Simulation summary

ordered CdTe₀.₇₅S₀.₂₅ in Pmm2, N_S, at the chemical potential limit most favorable to the defect; r2SCAN+rVV10 with HSE06 band edges; formation energy with Fermi level at valence band top (charge 0) 3.25 eV; formation energy with Fermi level at valence band top (charge -1) 3.29 eV